Simulation summary

Compound	Space group	experiment	Theory	Remark	Result
TiRu7O16	Immm	-	r²SCAN	-	largest atomic magnetic moment 0.91 μ_B; μ0M 0.09 T; magnitude of the spin polarization at the Fermi level 2 %
MnNi3Ge2	P63/mmc, hexagonal	-	r²SCAN	-	largest atomic magnetic moment 3.85 μ_B; μ0M 0.00 T; magnitude of the spin polarization at the Fermi level 0.00 %; E(lowest non-FM order) − E(FM) -16 meV per magnetic atom
Mn5C2	C2/c, monoclinic	-	r²SCAN	-	largest atomic magnetic moment 3.01 μ_B; μ0M 0.20 T; magnitude of the spin polarization at the Fermi level 13 %; E(lowest non-FM order) − E(FM) -97 meV per magnetic atom
CoNi2Pt2	C2/m, monoclinic	-	r2SCAN+rVV10	-	largest atomic magnetic moment 2.10 μ_B; μ0M 0.80 T; magnitude of the spin polarization at the Fermi level 68 %; E(lowest non-FM order) − E(FM) 72 meV per magnetic atom
Fe7RuO12	R3, rhombohedral	-	r2SCAN+U	the magnetic order is undecided	largest atomic magnetic moment 3.89 μ_B; μ0M 0.23 T; magnitude of the spin polarization at the Fermi level 100 %; E(lowest non-FM order) − E(FM) -176 meV per magnetic atom
Fe6Ga2GeAsTe6	P3m1, trigonal	-	r²SCAN	the magnetic order is undecided	largest atomic magnetic moment 2.91 μ_B; μ0M 0.45 T; magnitude of the spin polarization at the Fermi level 11 %; E(lowest non-FM order) − E(FM) 0.0 meV per magnetic atom
Mn2Fe3Ga3	Pmmm, orthorhombic	-	r²SCAN	-	largest atomic magnetic moment 3.15 μ_B; μ0M 1.52 T; magnitude of the spin polarization at the Fermi level 21 %; E(lowest non-FM order) − E(FM) 29 meV per magnetic atom
MgCoS2	R3m, rhombohedral	-	r2SCAN+rVV10	-	largest atomic magnetic moment 2.33 μ_B; μ0M 0.00 T; E(lowest non-FM order) − E(FM) -87 meV per magnetic atom
VNi15Al4	P4/mmm, tetragonal	-	r²SCAN	the magnetic order is undecided	largest atomic magnetic moment 0.38 μ_B; μ0M 0.14 T; magnitude of the spin polarization at the Fermi level 64 %; E(lowest non-FM order) − E(FM) 0.0 meV per magnetic atom
CaCo3O6	Cmcm, orthorhombic	-	r²SCAN	the magnetic order is undecided	largest atomic magnetic moment 0.25 μ_B; μ0M 0.00 T; magnitude of the spin polarization at the Fermi level 0.00 %; E(lowest non-FM order) − E(FM) -1 meV per magnetic atom
BaNiO2	I-42d	-	r2SCAN+U	-	largest atomic magnetic moment 1.61 μ_B; μ0M 0.00 T; E(lowest non-FM order) − E(FM) -13.4 meV per magnetic atom
Ni2P2O7	Fdd2	-	r2SCAN+U	-	largest atomic magnetic moment 1.72 μ_B; μ0M 0.00 T; E(lowest non-FM order) − E(FM) -1 meV per magnetic atom
Sc2Mn5	P-1, triclinic	-	r²SCAN	the magnetic order is undecided	largest atomic magnetic moment 3.67 μ_B; μ0M 0.14 T; magnitude of the spin polarization at the Fermi level 2 %
Fe2MoO6	Pbcn, orthorhombic	-	r²SCAN	-	largest atomic magnetic moment 3.60 μ_B; μ0M 0.00 T; E(lowest non-FM order) − E(FM) -337 meV per magnetic atom
TiV4MoSi2	P-4m2, tetragonal	-	r²SCAN	the magnetic order is undecided	largest atomic magnetic moment 0.23 μ_B; μ0M 0.15 T; magnitude of the spin polarization at the Fermi level 15 %; E(lowest non-FM order) − E(FM) 0.0 meV per magnetic atom
Ni15O14	C2/m, monoclinic	-	r²SCAN	-	largest atomic magnetic moment 1.57 μ_B; μ0M 0.00 T; magnitude of the spin polarization at the Fermi level 0.00 %; E(lowest non-FM order) − E(FM) -149 meV per magnetic atom
Li36Ni9Ge2O31	C2, monoclinic	-	r2SCAN+U	the magnetic order is undecided	largest atomic magnetic moment 1.69 μ_B; μ0M 0.10 T; E(lowest non-FM order) − E(FM) -1 meV per magnetic atom
NaGd2Te3	C2/m, monoclinic	-	r²SCAN	-	largest atomic magnetic moment 7.14 μ_B; μ0M 0.00 T; magnitude of the spin polarization at the Fermi level 0.00 %; E(lowest non-FM order) − E(FM) -11 meV per magnetic atom
Sr15Ni16ZrO48	P1, triclinic	-	r2SCAN+U	the magnetic order is undecided	largest atomic magnetic moment 0.90 μ_B; μ0M 0.00 T; E(lowest non-FM order) − E(FM) 0.0 meV per magnetic atom
ZrMn4Ni15	P4/mmm, tetragonal	-	r²SCAN	the magnetic order is undecided	largest atomic magnetic moment 3.61 μ_B; μ0M 1.12 T; magnitude of the spin polarization at the Fermi level 38 %; E(lowest non-FM order) − E(FM) 2 meV per magnetic atom
Co4Sn5	P4/mmm	-	r²SCAN	the magnetic order is undecided	largest atomic magnetic moment 1.22 μ_B; μ0M 0.00 T; magnitude of the spin polarization at the Fermi level 0.00 %; E(lowest non-FM order) − E(FM) -7 meV per magnetic atom
ZnCrTe2	I-42d, tetragonal	-	r2SCAN+rVV10	-	largest atomic magnetic moment 3.68 μ_B; μ0M 0.40 T; magnitude of the spin polarization at the Fermi level 100 %; E(lowest non-FM order) − E(FM) 42 meV per magnetic atom
La4Ag3Ga	P4/mmm	-	r²SCAN	the magnetic order is undecided	largest atomic magnetic moment 0.06 μ_B; μ0M 0.02 T; magnitude of the spin polarization at the Fermi level 11 %; E(lowest non-FM order) − E(FM) 3 meV per magnetic atom
HfNi3H	Pm-3m, cubic	-	r²SCAN	the magnetic order is undecided	largest atomic magnetic moment 0.16 μ_B; μ0M 0.14 T; magnitude of the spin polarization at the Fermi level 3 %; E(lowest non-FM order) − E(FM) 1 meV per magnetic atom
MnFe11B24	Pm	-	r²SCAN	the magnetic order is undecided	largest atomic magnetic moment 0.33 μ_B; μ0M 0.04 T; magnitude of the spin polarization at the Fermi level 67 %; E(lowest non-FM order) − E(FM) 0.0 meV per magnetic atom
hexagonal YMnO3	P63cm, hexagonal	ordered moment = 3.3 μB (hexagonal, for Mn, 10 K, neutron powder diffraction); YMnO3 (hexagonal, P63cm): saturation moment per atom = 0.04 μB (in a saturating field, average per Mn over oxygen-deficient strained film on Al2O3 with coexisting ferromagnetic and antiferromagnetic regions, SQUID magnetometry)	GGA-PBEsol	the magnetic order is undecided	largest atomic magnetic moment 3.00 μ_B; μ0M 0.00 T; E(lowest non-FM order) − E(FM) -81 meV per magnetic atom